First-principles data

C2GeSi5 (space group P3m1) by DFT (r2SCAN) => unit cell volume 119.8 Å³, number of formula units Z 1, volume per atom 14.98 Å³
Ir2Au3 (space group P4/nmm) by DFT-PBEsol => unit cell volume 1261 Å³, number of formula units Z 16
TiNb3N4 (space group Pm-3m) by DFT (r2SCAN) => unit cell volume (Z = 1) 83.68 Å³
Pb6CdHgSe2Te6 (space group Imm2) by DFT-PBE => unit cell volume (32 atoms) 1105 Å³